First-principles data

compound  symmetry  system  measured  method  remark  result
SrHAt  P4/nmm  -  -  r2SCAN shifted to the HSE06 gap + spin-orbit coupling  -  onset of direct absorption at 1 per μm 3.33 eV; computed onset above band gap 0.33 eV; onset of direct absorption at 10 per μm 3.79 eV; direct absorption at 589 nm 0.00 per μm; efficiency of an ideal solar cell 0.5 μm thick by direct absorption 1.9 %
TiAgAu<sub>2</sub>  P4/mmm  -  -  r²SCAN  -  site moments (Ti) 0.77 μB
Cu2ZnSiSe4  I-4  -  Cu2ZnSiSe4 (wurtz-stannite, Pmn21): smallest direct gap = 2.35 eV (300 K)  GGA-PBEsol  -  computed least direct gap 0.66 eV
U2Ti  P6/mmm  -  -  r²SCAN  -  interband ε2 (3 eV) 24; interband ε2 (5 eV) 15
Bi<sub>4</sub>HgSeS<sub>6</sub>  C2/m  -  -  r2SCAN+rVV10  -  electron density of states mass 0.32 m_e; effective density of conduction states at 300 K 4.6e+18 per cm³; distance to the next conduction band 0.50 eV; hole mass 0.51 m_e; hole density of states mass 0.89 m_e; effective density of valence states at 300 K 2.1e+19 per cm³
WCd<sub>6</sub>  Fm-3m  -  -  optB88-vdW  -  Poisson's ratio (Hill average) 0.299; longitudinal speed of sound in a polycrystal 3.855 km/s; transverse speed of sound in a polycrystal 2.063 km/s; elastic Debye temperature 246.0 K
ordered Pd<sub>4</sub>Te<sub>0.5</sub>S<sub>0.5</sub>  P-4  -2.4% biaxial strain parallel to (001), zero out-of-plane strain  -  HSE  -  computed band gap 0.00 eV
Nb<sub>6</sub>Zn<sub>7</sub>  R-3m  Al in dilute solid solution  -  r²SCAN  it replaces Zn  heat of solution at saturation -0.10 eV; change of volume 1.0 Å³ per solute atom